First-principles data

r2SCAN with HSE06 band edges predicts that a H interstitial defect in Sr$_{4}$Hf$_{3}$SnO$_{12}$ (P-1, triclinic) has a (+1/-1) transition level above the valence band of 4.16 eV and a (+1/-1) transition level below the conduction band of 1.76 eV.
r2SCAN+rVV10 with HSE06 band edges predicts that Tl on Pb's site in Na2PbI4 (Cmmm) has a (0/-1) acceptor level above the valence band of 1.26 eV and a (0/-1) acceptor level below the conduction band of 2.31 eV.